First-principles data

Crystal & Space group & Theory & Remark & net spin moment [μB per atom] \\
\hline
CsKVCl6 & Cm & r2SCAN+U+rVV10 & - & 0.11 \\
TiIrAl & P63/mmc & DFT (r2SCAN) & - & 0.15 \\
NbFeRhIr & I4̄m2, No. 119 & DFT (r2SCAN) & - & 0.00 \\
K3Ce2AcS6 & C2/m & r2SCAN+rVV10 & - & 0.00 \\
Sc₅Ni₂Bi & I4/mcm, No. 140 & DFT (r2SCAN) & the magnetic order is undecided & 0.14 \\
Li2MnTiSe4 & P2/m & DFT (r2SCAN) & - & 0.62 \\
Co3Sn4Ge3 & Im-3m & DFT (r2SCAN) & the magnetic order is undecided & 0.00 \\
FeIr6Ga5 & Immm & DFT (r2SCAN) & - & 0.37 \\